formula  space group  functional  least plasma energy over polarisations [eV]  ratio of the second-greatest to the greatest of the three principal plasma energies  share of sunlight that a flat surface absorbs [%]  transmittance of daylight through a film 10 nm thick [%]  plasmonic quality −ε1/ε2 at 633 nm  reflectance at 633 nm [%]
As2 Se8 Si3  Pccm, no. 49  DFT-r2SCAN  0.08  0.81  53  78  0.15  50
tin sesquiselenide (Sn₂Se₃)  P-3m1, no. 164  DFT-r2SCAN  3.11  1  57  38  0.00  36